Ni2AuPb [Fm-3m] | rSCAN | near-Fermi-level density of states (DOS, window half-width ≈ 0.2 eV) 0.588 states/eV per atom | average Fermi velocity 5.999 10⁵ m/s
CaY2PdO6 [P2_1/c] | r²SCAN | energy above hull (E_hull) 62 meV per atom | E_coh 5.88 eV per atom | density ρ 5.56 g/cc
La5O4F7 [C2] | r²SCAN | shortest La–O bond length 2.34 Å | shortest La–F bond length 2.43 Å
CaZn2N2 [P-3m1], conduction electrons | HSE06 + SOC | thermoelectric power at 900 K and a carrier density of 1e+18 cm⁻³ -426 uV/K | thermoelectric power at 900 K and a carrier density of 1e+19 cm⁻³ -235 uV/K | thermoelectric power at 900 K and a carrier density of 1e+20 cm⁻³ -87 uV/K
AlGe2Se [P-3m1] | HSE06 | computed E_gap 0.94 eV
AuBi2F8 [C2/m] | PBEsol (remark: doubtful) | average nearest-neighbor distance at the 4-coordinate Au site 2.164 Å
lead telluride [Cmcm] | HSE06 with spin-orbit coupling | Eg,dir − Eg (HSE06+SOC) 0.46 eV | HSE06 band gap reduction due to spin-orbit coupling 0.82 eV
Si2TeSe [Pm] | r2SCAN+rVV10 | formation energy per atom 0.18 eV per atom
CrO2F2 [P21/c], holes | HSE06 + SOC (remark: The holes are so heavy that they may hop rather than move in bands, which the calculation assumes) | thermoelectric power at 900 K and a carrier density of 1e+18 cm⁻³ 879 uV/K | thermoelectric power at 900 K and a carrier density of 1e+19 cm⁻³ 681 uV/K | thermoelectric power at 900 K and a carrier density of 1e+20 cm⁻³ 482 uV/K | thermoelectric power at 900 K and a carrier density of 1e+21 cm⁻³ 282 uV/K
Cs2MnAuS4 [Amm2] | r2SCAN+rVV10 | formation energy per atom -0.88 eV per atom
BaAl3Ge3 [Pm-3n] | r²SCAN | absorption cross section per unit volume of a small sphere in water from 400 to 700 nm 7.5 μm²/μm³ | absorption cross section per unit volume of a small sphere in water from 700 to 1350 nm 7.4 μm²/μm³
Ti3Mn2Fe [P4/mmm] | MACE-MPA-0 (machine-learned potential) | V/N 13.1 Å³ per atom
zinc-blende MgSe [F-43m] | r²SCAN | hole effective mass mh* harmonically averaged over directions 0.571 m_0
Hf4AlC2S [P-6m2] | PBEsol + SOC | plasma energy ħω_p along a 3.5 eV | plasma frequency ωp along c 2.4 eV
C14H18Br2At2N2 [P-1], at 3 GPa | r2SCAN0 | computed minimum vertical band gap 3.964 eV
Ba2CuS3 [Immm] | r²SCAN | V/N 26.9 Å³ per atom